Simulation summary

crystal  functional  remark  result
1L-ZrSeS/1L-Bi2Te3  r2SCAN+rVV10 with HSE06 band edges  this method failed a lab check: barrier for holes  hole barrier from Bi2Te3 into ZrSeS 0.530 eV
1L-SnSe2/1L-antimonene  r2SCAN+rVV10 with HSE06 band edges  unreliable, as it has next to no gap; this method failed a lab check: barrier for holes  hole barrier from antimonene into SnSe2 1.108 eV
1L-MoTe2/1L-BiBrTe  r2SCAN+rVV10 with HSE06 band edges  this method failed a lab check: barrier for holes  hole barrier from BiBrTe into MoTe2 -0.806 eV
1L-ZrSeS/1L-Sb2Te3  r2SCAN+rVV10 with HSE06 band edges  this method failed a lab check: barrier for holes  hole barrier from Sb2Te3 into ZrSeS 0.902 eV